With r2SCAN+U, we obtain for MnTaF$_{6}$ [P-1] a cell volume (Z = 1) of 118.3 Å³ and a volume per atom of 14.79 Å³.
Calculations on Ni7Ag [Fmm2] with DFT (PBEsol) yield a volume of the unit cell (Z = 4) of 358.4 Å³.
Calculations on NiAs-type palladium monoantimonide with r2SCAN meta-GGA yield a cell volume of 82.68 Å³ and a number of atoms in the cell of 4.
With PET-OMat-S (machine-learned potential), we obtain for CaCu$_{4}$In$_{2}$Sn [R-3m] a unit cell volume (hexagonal axes) of 475.0 Å³, a number of atoms in the cell of 24 and a volume per atom of 19.79 Å³.